Calculations on monoclinic LiBaPaSe3 (space group P21/m) with r2SCAN+rVV10 yield a convex hull distance ΔE_hull of 37 meV atom⁻¹, an atomization energy per atom of 4.91 eV atom⁻¹, a total DOS at the Fermi energy of 0.10 per eV per atom, an unrenormalized Sommerfeld coefficient γ0 of 1.38 mJ/(mol K²), a volumetric mass density of 6.18 g/cm3 and a SOC-corrected formation energy of -1.775 eV atom⁻¹.